{"compound": "MgIn2Se4", "space_group": "#111", "method": "r2SCAN+rVV10", "shear modulus [GPa]": 17.7, "Young's modulus [GPa]": 45.9, "Poisson ratio": 0.29, "density [g/cm³]": 4.81, "hydrostatic bulk modulus [GPa]": 36.6, "universal anisotropy index": 1.5}